Calculated properties

At the r2SCAN+rVV10 with HSE06 band edges level, an aluminum atom occupying a tin lattice site (Al(Sn)) in 2H-tin disulfide (in the growth limit that most favours this defect) shows a formation energy E_f of the defect with charge -1 for a Fermi level at the top of the valence band of 1.87 eV.